First-principles data

tin lead silicide SnPbSi (P-3m1, No. 164)
functional: GGA-PBEsol
remark: without LO-TO splitting
ω_max(Γ): 307 cm-1